monoclinic tin molybdenum sulfide (SnMoS₄) [Cm] was studied in rVV10, where its shortest distance from Mo to its first shell of neighbours equals 2.381 Å and its longest distance from Mo to its first shell of neighbours equals 2.508 Å.